At the GGA-PBEsol level, In (Im-3m) shows a unit-cell volume (2 atoms) of 51.57 Å³. According to r2SCAN+U+rVV10, MnBr2·4H2O (#14) has a unit cell volume (Z = 4) of 673.8 Å³. At the GGA-PBEsol level, CaY2TiP4 (#10) shows a unit cell volume (Z = 1) of 161.6 Å³. According to GGA-PBEsol, Zr3W2AlC2 (#156) has a conventional cell volume (Z = 1) of 125.1 Å³. According to r2SCAN+rVV10, In3Se2 (#166) has a volume of the unit cell (hexagonal axes, 15 atoms) of 395.2 Å³. At the r²SCAN level, LaCoN3 (#12) shows a volume of the conventional unit cell (Z = 4) of 314.2 Å³. According to PET-OMat-S (machine-learned potential), Zr3V3C4 (P3m1) has a volume of the unit cell (10 atoms) of 133.4 Å³. According to r²SCAN, MoBe4 (#139) has a volume of the conventional unit cell (10 atoms) of 91.70 Å³ and a volume per atom of 9.170 Å³. At the r²SCAN level, KInO2 (#166) shows a unit cell volume (hexagonal axes) of 173.8 Å³, a number of formula units Z of 3 and a volume per atom of 14.48 Å³. At the GGA-PBEsol level, RbKHgSb (P-3m1) shows a unit-cell volume (8 atoms) of 295.7 Å³. According to GGA-PBEsol, CoInSi (#11) has a conventional cell volume (Z = 2) of 91.32 Å³. At the GGA-PBEsol level, TaWAl4 (#65) shows a unit cell volume (12 atoms) of 187.5 Å³.